First-principles data

compound; symmetry; functional; result
Tl8Pb; I4/mmm; r2SCAN; "imaginary part of the interband dielectric function at 3 eV 6.7; imaginary part of the interband dielectric function at 5 eV 3.0"
La2PdPt3Al4; P-4m2, No. 115; r2SCAN; "imaginary part of the interband dielectric function at 0.5 eV 77; imaginary part of the interband dielectric function at 0.75 eV 56; imaginary part of the interband dielectric function at 1 eV 40; imaginary part of the interband dielectric function at 1.25 eV 21; imaginary part of the interband dielectric function at 1.5 eV 17; imaginary part of the interband dielectric function at 2 eV 11"
Mg6PtGa2; P-62m, No. 189; r2SCAN; "imaginary part of the interband dielectric function at 0.5 eV 89; imaginary part of the interband dielectric function at 0.75 eV 79; imaginary part of the interband dielectric function at 1 eV 60; imaginary part of the interband dielectric function at 1.25 eV 40; imaginary part of the interband dielectric function at 1.5 eV 33; imaginary part of the interband dielectric function at 2 eV 25"
CsZnSbTe3; Cmcm; r2SCAN+rVV10; "imaginary part of the interband dielectric function at 3 eV 12; imaginary part of the interband dielectric function at 5 eV 5.8"
Ba3YB24; P4/mmm, No. 123; r2SCAN; "imaginary part of the interband dielectric function at 3 eV 5.8; imaginary part of the interband dielectric function at 5 eV 8.6"
Cu2AuGe; Pnma; r2SCAN; "imaginary part of the interband dielectric function at 0.5 eV 101; imaginary part of the interband dielectric function at 0.75 eV 68; imaginary part of the interband dielectric function at 1 eV 47; imaginary part of the interband dielectric function at 1.25 eV 37; imaginary part of the interband dielectric function at 1.5 eV 27; imaginary part of the interband dielectric function at 2 eV 20"
Hf6Pd7Al16; Fm-3m; r2SCAN; "imaginary part of the interband dielectric function at 0.5 eV 60; imaginary part of the interband dielectric function at 0.75 eV 26; imaginary part of the interband dielectric function at 1 eV 22; imaginary part of the interband dielectric function at 1.25 eV 18; imaginary part of the interband dielectric function at 1.5 eV 24; imaginary part of the interband dielectric function at 2 eV 21"
Sc2PdAu; Fm-3m, No. 225; r2SCAN; "imaginary part of the interband dielectric function at 0.5 eV 19; imaginary part of the interband dielectric function at 0.75 eV 9.1; imaginary part of the interband dielectric function at 1 eV 6.0; imaginary part of the interband dielectric function at 1.25 eV 5.1; imaginary part of the interband dielectric function at 1.5 eV 5.5; imaginary part of the interband dielectric function at 2 eV 4.4"